Simulation summary

Crystal & Symmetry & Method & Remark & Result \\
\hline
ZnInAlSe2S2 & C2 & GGA-PBEsol & - & conventional cell volume (Z = 2) 330.8 Å³ \\
Zn4SeTe3 & P4mm & rev-vdW-DF2 & - & conventional cell volume 209.2 Å³; number of formula units Z 1; volume per atom 26.15 Å³ \\
Y5ON4 & Immm & r²SCAN & - & conventional cell volume (Z = 2) 289.4 Å³ \\
BaHfP2O8 & C2/m & r²SCAN & - & conventional cell volume (24 atoms) 357.6 Å³; volume per atom 14.90 Å³ \\
Cs2SrGeO4 & P21/m & r²SCAN & - & conventional cell volume 334.6 Å³; number of atoms in the cell 16 \\
Ca2NiPd & Fm-3m & PET-OMat-S (machine-learned potential) & - & conventional cell volume (16 atoms) 337.0 Å³ \\
SrPdIn & Pnma & r²SCAN & - & conventional cell volume 298.9 Å³; number of atoms in the cell 12; volume per atom 24.91 Å³ \\
Mg2TeS & Cm & DFT-LDA & - & conventional cell volume 205.6 Å³; number of formula units Z 2 \\
Ba2FeGaF9 & P21 & PBE+U & - & conventional cell volume (26 atoms) 405.6 Å³ \\
α-quartz GeO2 & P3221 & r²SCAN & - & conventional cell volume (Z = 3) 122.4 Å³ \\
LuOF & R-3m & SevenNet-l3i5 (machine-learned potential) & - & conventional cell volume (hexagonal axes, 18 atoms) 223.1 Å³ \\
tetragonal YOCl & P4/nmm & r²SCAN & - & conventional cell volume (Z = 2) 101.6 Å³ \\
Zr3Ti3Sn2Pb & P-62m & GGA-PBEsol & - & conventional cell volume (9 atoms) 184.7 Å³ \\
TiZnRhGa & I-4m2 & r²SCAN+SOC & - & conventional cell volume (8 atoms) 113.8 Å³ \\
CaFeMnGe2 & I-4m2 & DFT-LDA & - & conventional cell volume 157.8 Å³; number of atoms in the cell 10 \\
Ti4Au3 & I4/mmm & r²SCAN & - & conventional cell volume (Z = 2) 236.3 Å³; volume per atom 16.88 Å³ \\
BiSbSeTe2 & C2/m & PBE+D3(BJ) & - & conventional cell volume (Z = 4) 615.0 Å³; volume per atom 30.75 Å³ \\
RbAlSe2 & Ama2 & HSE & - & conventional cell volume (16 atoms) 585.4 Å³ \\
lithium bromide (LiBr) & P63/mmc & GGA-PBE & - & conventional cell volume (4 atoms) 83.29 Å³ \\
HfTiGe2 & Pmmn & MACE-MPA-0 (machine-learned potential) & doubtful & conventional cell volume 140.1 Å³; number of formula units Z 2; volume per atom 17.52 Å³ \\
MoFeGaC & P-3m1 & HISS & doubtful & conventional cell volume (8 atoms) 96.76 Å³ \\
Na2SrI4 & Imma & r²SCAN+rVV10 & - & conventional cell volume 1171 Å³; number of atoms in the cell 28 \\
NbO2(ClO2) & Pc & r²SCAN+rVV10 & - & conventional cell volume 173.4 Å³; number of formula units Z 2; volume per atom 14.45 Å³ \\
L12 Pt3Ga & Pm-3m & GGA-PBEsol & - & conventional cell volume (4 atoms) 58.96 Å³ \\
LaCu3Te3 & R-3 & r²SCAN+rVV10 & - & conventional cell volume (hexagonal axes) 1047 Å³; number of atoms in the cell 42; volume per atom 24.93 Å³ \\
CaPt5 & P6/mmm & GGA-PBEsol & - & conventional cell volume 106.9 Å³; number of formula units Z 1 \\
Ca2Zr2S5 & P-3m1 & r²SCAN & - & conventional cell volume 196.6 Å³; number of atoms in the cell 9 \\
Mg5Pt3 & Cmmm & GGA-PBEsol & - & conventional cell volume 262.0 Å³; number of atoms in the cell 16 \\
PbHgSe2 & Amm2 & r²SCAN+rVV10 & - & conventional cell volume (Z = 2) 210.4 Å³ \\
Tm6BiO12 & R-3 & r²SCAN & - & conventional cell volume (hexagonal axes, Z = 3) 755.2 Å³ \\
WMoO6 & Pmma & GGA-PBE & - & conventional cell volume 231.2 Å³; number of formula units Z 2 \\
Zr3Ni8Ga & R3m & r²SCAN & - & conventional cell volume (hexagonal axes) 478.4 Å³; number of formula units Z 3 \\